Calculated properties

According to r2SCAN+U, tetragonal rutile vanadium dioxide has a % change in a per 1% change in cell volume of 0.36 and a percent change in lattice parameter c per 1% change in volume of 0.28. At the r2SCAN+rVV10 level, Cs$_2$Gd$_6$N$_2$Te$_7$ (C2/m) shows a % change in a per 1% change in cell volume of 0.47, a percent change in lattice parameter b per 1% change in volume of 0.28 and a percent change in lattice parameter c per 1% change in volume of 0.31.